{"formula": "Mg4Ni5Bi4", "sg": "R3m", "xc": "DFT (r2SCAN)", "elastic constant (C11) [GPa]": 130, "elastic constant (C12) [GPa]": 61.1, "elastic constant (C13) [GPa]": 50.2, "elastic constant (C33) [GPa]": 140, "elastic constant (C44) [GPa]": 36.6, "elastic constant (C14) [GPa]": 7.8}